Simulation summary

Crystal, Space group, Method, Result
Nb2MoVS8, Pmm2, rVV10, N(E) within ~0.4 eV of E_F 0.490 states/eV per atom; spin polarization ratio near the Fermi energy -14.19 %; max. atomic spin moment m_s 1.012 Bohr magnetons
hexagonal Au₆MgZn₆, P6/mmm, r2SCAN, absorption cross section per unit volume of a small sphere in water from 400 to 700 nm 12 μm²/μm³; absorption cross section per unit volume of a small sphere in water from 700 to 1350 nm 2.9 μm²/μm³